Calculated properties

RuAl(100) covered by LaOBr(001)
functional: r2SCAN+rVV10
remark: this method missed its lab check
bulk static ε_zz of the film material (z along the film normal): 11.1
bulk ε_∞ of the film material along the surface normal: 4.27

WSi₂(101) covered by LaOCl(001)
functional: r2SCAN+rVV10
remark: this method missed its lab check
bulk static ε_zz of the film material (z along the film normal): 10.5
bulk ε_∞ of the film material along the surface normal: 3.95